DFT (r2SCAN) gives Rb2PbMgF6 [Fm-3m] a field gradient Vzz (Rb) of 0.00 ×10²¹ V/m², a field gradient Vzz (Pb) of 0.00 ×10²¹ V/m², a field gradient Vzz (Mg) of 0.00 ×10²¹ V/m², a field gradient Vzz (F) of 3.84 ×10²¹ V/m² and a field gradient's asymmetry (F) of 0.00.

B3LYP gives orthorhombic Cu2CdSiS4 [Pmn2_1] a calculated widest gap near the Fermi level of 2.700 eV and a calculated gap between filled and empty levels of 2.700 eV. In experiments on it, the band gap is 2.45 eV (orthorhombic).

DFT (r2SCAN) predicts that tetragonal Cu2ZnInSe4 [I-42m] has an elastic constant (C11) of 82.2 GPa, an elastic constant (C12) of 57.5 GPa, an elastic constant (C13) of 56.2 GPa, an elastic constant (C33) of 82.4 GPa, an elastic constant (C44) of 31.4 GPa and an elastic constant (C66) of 28.0 GPa.

DFT (r2SCAN) gives monoclinic Sr3WN4 [C2/c] an electron density of states mass of 0.89 m_e, an effective density of conduction states at 300 K of 2.1e+19 per cm³, a distance to the next conduction band of 0.44 eV, a hole mass of 13 m_e, a hole density of states mass of 11 m_e and an effective density of valence states at 300 K of 9.1e+20 per cm³.

DFT-PBEsol predicts that CsKScInCl6 [R3] has a lowest optical phonon at the zone centre (negative if imaginary) of 39.19 cm⁻¹, a mean electronic relative permittivity of 3.445, a long-wavelength refractive index (mean over directions) of 1.856 and a birefringence (extraordinary less ordinary index) of -0.031.

PET-MAD-S 1.6 (machine-learned potential) predicts that orthorhombic BiSb2Au3F18 [Immm] has a highest zone-centre vibration of the computed cell of 658.0 cm⁻¹.

r2SCAN with HSE06 band edges predicts that an As_i center in chalcopyrite zinc germanium arsenide [I-42d] (Δμ at the growth limit of lowest defect ΔHf) has a formation energy with Fermi level at valence band top (charge +3) of 3.29 eV, a formation energy with Fermi level at valence band top (charge +2) of 3.00 eV, a formation energy with Fermi level at valence band top (charge +1) of 2.71 eV, a formation energy with Fermi level at valence band top (charge 0) of 3.21 eV, a formation energy with Fermi level at valence band top (charge -1) of 3.90 eV and a formation energy with Fermi level at valence band top (charge -2) of 5.85 eV.

r2SCAN+rVV10 gives C12H22ClNO4 [P21] a distance to the next valence band of 0.00 eV.